First-principles data

PBEsol run on GeSi (Imm2) finished: volume of the unit cell = 425.1 Å³, number of formula units Z = 10
PBEsol run on MgO₂Pb (Amm2) finished: volume of the unit cell (8 atoms) = 113.1 Å³